First-principles data

| crystal | symmetry | functional | result |
|---|---|---|---|
| Cd2Eu5Sb5F | #63 | r²SCAN+rVV10 | bare conduction-electron plasma energy Ep 1.47 eV; lowest principal unscreened plasma frequency 0.60 eV; ħω of the lowest plasmon 12.17 eV; percentage of solar radiation absorbed by an opaque slab 65 %; luminous transmittance of a 10 nm thick film 43 %; hyperbolic window width 0.00 eV |
| Zn5RhLa2 | #63 | r2SCAN | Zn 3d orbital occupancy per atom 10; barycentre of the filled part of the Zn 3d band referenced to the Fermi energy -7.36 eV |
| plutonium(III) oxysulfide | #164 | r2SCAN | maximum magnetic moment on an individual atom 4.30 μ_B |
| ZnInAlO4 | P2/m | HSE06 | theoretical E_gap 3.47 eV |